Simulation summary

Crystal, Space group, Case, Functional, Remark, Result
SrCa4O5, C2/m, "O vacancy, site 2c at 0 0 0.5, in the growth that favours it most", r2SCAN with HSE06 band edges, further charges may be stable, "E_f(q = +2, EF = E_VBM) -4.95 eV; E_f(q = +1, EF = E_VBM) -2.65 eV; E_f(q = 0, EF = E_VBM) 1.28 eV"
Ga₂TeS₂, I4₁md, "Ga vacancy, in the growth that favours it most", r2SCAN+rVV10 with HSE06 band edges, -, "E_f(q = +1, EF = E_VBM) 1.80 eV; E_f(q = 0, EF = E_VBM) 2.98 eV; E_f(q = -1, EF = E_VBM) 3.09 eV; E_f(q = -2, EF = E_VBM) 5.07 eV; E_f(q = -3, EF = E_VBM) 7.23 eV"
potassium aluminum arsenide K₃AlAs₂, P1̄, "As-on-Al antisite defect, site 2i at 0.43 0.28 0.08, in the growth that favours it most", r2SCAN+rVV10 with HSE06 band edges, further charges may be stable, "E_f(q = 0, EF = E_VBM) 0.47 eV; E_f(q = -1, EF = E_VBM) 1.62 eV; E_f(q = -2, EF = E_VBM) 2.64 eV"
silver beryllium tin selenide Ag₂BeSnSe₄, I4̄, "Sn-on-Ag antisite defect, site 2a at 0 0 0, in the growth that favours it most", r2SCAN+rVV10 with HSE06 band edges, further charges may be stable, "E_f(q = +3, EF = E_VBM) 0.66 eV; E_f(q = +2, EF = E_VBM) 0.61 eV; E_f(q = +1, EF = E_VBM) 0.70 eV; E_f(q = 0, EF = E_VBM) 2.09 eV; E_f(q = -1, EF = E_VBM) 3.45 eV"
orthorhombic perovskite strontium hafnium oxide, Pnma, "O vacancy, site 4c at 0.48 0.25 0.57, in the growth that favours it most", r2SCAN with HSE06 band edges, further charges may be stable, "E_f(q = +2, EF = E_VBM) -6.93 eV; E_f(q = +1, EF = E_VBM) -3.38 eV; E_f(q = 0, EF = E_VBM) 1.09 eV"
Al2O3, Pna21, "Ga on Al's site, site 4a at 0.18 0.35 0.2, in the growth that favours it most", r2SCAN with HSE06 band edges, -, "E_f(q = 0, EF = E_VBM) 0.14 eV; E_f(q = -1, EF = E_VBM) 7.08 eV; E_f(q = -2, EF = E_VBM) 13.26 eV"
Lu3Ga5O12, Ia-3d, "Sm on Lu's site, in the growth that favours it most", r2SCAN with HSE06 band edges, -, "E_f(q = 0, EF = E_VBM) 0.11 eV"
pabstite (BaSnSi₃O₉), -, "Ba vacancy, in the growth that favours it most", r2SCAN with HSE06 band edges, further charges may be stable, "E_f(q = -1, EF = E_VBM) 5.91 eV; E_f(q = -2, EF = E_VBM) 7.92 eV"
Ba₂BN₂F, Pnma, "K substitutional on Ba, site 4c at 0.18 0.25 0.51, in the growth that favours it most", r2SCAN with HSE06 band edges, further charges may be stable, "E_f(q = 0, EF = E_VBM) 1.88 eV; E_f(q = -1, EF = E_VBM) 2.62 eV"
3R-molybdenum sulfoselenide, R3m, "Sm substitutional on Mo, in the growth that favours it most", r2SCAN+rVV10 with HSE06 band edges, further charges may be stable, "E_f(q = -1, EF = E_VBM) 4.56 eV"
hafnium tin oxide HfSnO₄, Cmmm, "interstitial Sn, in the growth that favours it most", r2SCAN with HSE06 band edges, further charges may be stable, "E_f(q = +4, EF = E_VBM) -5.96 eV; E_f(q = +3, EF = E_VBM) -2.69 eV; E_f(q = 0, EF = E_VBM) 7.11 eV"
AlSnSbO₆, P3̄1c, "O vacancy, in the growth that favours it most", r2SCAN with HSE06 band edges, further charges may be stable, "E_f(q = +2, EF = E_VBM) -2.34 eV; E_f(q = +1, EF = E_VBM) -0.11 eV; E_f(q = 0, EF = E_VBM) 2.26 eV"
cooperite (platinous sulfide), -, "Pt vacancy, in the growth that favours it most", r2SCAN with HSE06 band edges, -, "E_f(q = -2, EF = E_VBM) 3.05 eV"
monoclinic ZrO2, P21/c, "Cu on Zr's site, in the growth that favours it most", r2SCAN with HSE06 band edges, -, "E_f(q = +2, EF = E_VBM) 1.97 eV; E_f(q = +1, EF = E_VBM) 2.70 eV; E_f(q = -1, EF = E_VBM) 4.62 eV; E_f(q = -2, EF = E_VBM) 6.51 eV"
Mg2NbN3, C2/c, "Pr on Mg's site, in the growth that favours it most", r2SCAN with HSE06 band edges, further charges may be stable, "E_f(q = +1, EF = E_VBM) 0.15 eV"
CaFe2O4-type magnesium aluminium oxide, -, "Be substitutional on Al, site 4c at 0.09 0.25 0.9, in the growth that favours it most", r2SCAN with HSE06 band edges, further charges may be stable, "E_f(q = 0, EF = E_VBM) 3.20 eV; E_f(q = -1, EF = E_VBM) 5.05 eV"
cerium hafnium oxide CeHf₃O₈, P1̄, "Y substitutional on Ce, in the growth that favours it most", r2SCAN with HSE06 band edges, -, "E_f(q = +1, EF = E_VBM) 1.04 eV; E_f(q = 0, EF = E_VBM) 1.08 eV; E_f(q = -1, EF = E_VBM) 2.01 eV"
AgCuS, Pnma, "N on S's site, in the growth that favours it most", r2SCAN with HSE06 band edges, -, "E_f(q = 0, EF = E_VBM) 3.62 eV; E_f(q = -1, EF = E_VBM) 3.66 eV"
magnesium beryllium selenide MgBeSe₂, I4̄2d, "Mg vacancy, in the growth that favours it most", r2SCAN with HSE06 band edges, further charges may be stable, "E_f(q = +2, EF = E_VBM) 0.72 eV; E_f(q = 0, EF = E_VBM) 2.14 eV; E_f(q = -1, EF = E_VBM) 2.86 eV; E_f(q = -2, EF = E_VBM) 4.65 eV"
yttrium aluminum nitride YAl₇N₈, Cm, "N-on-Al antisite defect, site 4b at 0.25 0.26 0.51, in the growth that favours it most", r2SCAN with HSE06 band edges, further charges may be stable, "E_f(q = +2, EF = E_VBM) 4.37 eV; E_f(q = +1, EF = E_VBM) 5.62 eV; E_f(q = 0, EF = E_VBM) 6.70 eV; E_f(q = -1, EF = E_VBM) 9.17 eV; E_f(q = -2, EF = E_VBM) 13.09 eV; E_f(q = -3, EF = E_VBM) 17.01 eV"
Ca2VO4Cl, Pbcm, "Li on Ca's site, site 4d at 0.36 0.53 0.25, in the growth that favours it most", r2SCAN with HSE06 band edges, further charges may be stable, "E_f(q = 0, EF = E_VBM) 1.82 eV; E_f(q = -1, EF = E_VBM) 3.37 eV"
alpha-strontium carbodiimide, -, "interstitial Cu atom, in the growth that favours it most", r2SCAN with HSE06 band edges, -, "E_f(q = +2, EF = E_VBM) -0.20 eV; E_f(q = +1, EF = E_VBM) -0.02 eV; E_f(q = 0, EF = E_VBM) 3.55 eV; E_f(q = -1, EF = E_VBM) 7.36 eV"
Tb₃CuSiSe₇, P6₃, "Al substitutional on Si, in the growth that favours it most", r2SCAN with HSE06 band edges, -, "E_f(q = 0, EF = E_VBM) 1.00 eV; E_f(q = -1, EF = E_VBM) 1.04 eV"
α-zinc(II) sulfate, -, "F substitutional on O, site 4c at 0.13 0.25 0.77, in the growth that favours it most", r2SCAN with HSE06 band edges, "By its imaginary polar vibration the perfect crystal would distort at 0 K, and these numbers are for the undistorted form", "E_f(q = +1, EF = E_VBM) -2.05 eV; E_f(q = 0, EF = E_VBM) 1.81 eV; E_f(q = -1, EF = E_VBM) 4.66 eV"
NH4CsF2, Pnma, "S on F's site, site 4c at 0.26 0.25 0.5, in equilibrium with the phases into which the crystal would decompose", r2SCAN with HSE06 band edges, further charges may be stable, "E_f(q = +3, EF = E_VBM) -5.90 eV; E_f(q = +2, EF = E_VBM) -3.33 eV; E_f(q = +1, EF = E_VBM) -1.16 eV; E_f(q = 0, EF = E_VBM) 1.98 eV; E_f(q = -1, EF = E_VBM) 6.31 eV"
RuSi₄P₄, P1, "As substitutional on P, site 1a at 0.34 0.23 0.76, in the growth that favours it most", r2SCAN with HSE06 band edges, -, "E_f(q = 0, EF = E_VBM) 0.10 eV; E_f(q = -2, EF = E_VBM) 5.25 eV"
hafnium tin sulfide HfSnS₃, Pnma, "Sn-on-S antisite defect, site 4c at 0.17 0.25 0.49, in the growth that favours it most", r2SCAN+rVV10 with HSE06 band edges, further charges may be stable, "E_f(q = -2, EF = E_VBM) 5.15 eV"
silver gallium aluminum selenide Ag₂GaAlSe₄, I4̄, "Mg substitutional on Ga, in the growth that favours it most", r2SCAN+rVV10 with HSE06 band edges, -, "E_f(q = +1, EF = E_VBM) 1.69 eV; E_f(q = 0, EF = E_VBM) 1.14 eV; E_f(q = -1, EF = E_VBM) 1.19 eV"
Mg₃TeSe₂, Cc, "interstitial Mg, in the growth that favours it most", r2SCAN+rVV10 with HSE06 band edges, further charges may be stable, "E_f(q = +2, EF = E_VBM) -2.80 eV; E_f(q = +1, EF = E_VBM) -0.10 eV; E_f(q = 0, EF = E_VBM) 3.01 eV"
2H-indium monoarsenide, -, "Zr substitutional on In, in the growth that favours it most", r2SCAN+rVV10 with HSE06 band edges, -, "E_f(q = +1, EF = E_VBM) 1.18 eV; E_f(q = 0, EF = E_VBM) 1.64 eV"
ordered Hf₀.₈₇₅Zr₀.₁₂₅O₂, P1̄, "interstitial O, in the growth that favours it most", r2SCAN with HSE06 band edges, -, "E_f(q = +2, EF = E_VBM) 1.33 eV; E_f(q = +1, EF = E_VBM) 1.85 eV; E_f(q = 0, EF = E_VBM) 2.85 eV; E_f(q = -1, EF = E_VBM) 5.39 eV; E_f(q = -2, EF = E_VBM) 7.38 eV"
double perovskite barium indium tantalate, -, "In-on-Ba antisite defect, in the growth that favours it most", r2SCAN with HSE06 band edges, further charges may be stable, "E_f(q = +1, EF = E_VBM) -0.51 eV; E_f(q = 0, EF = E_VBM) 1.97 eV; E_f(q = -1, EF = E_VBM) 4.38 eV; E_f(q = -2, EF = E_VBM) 9.90 eV; E_f(q = -3, EF = E_VBM) 14.77 eV"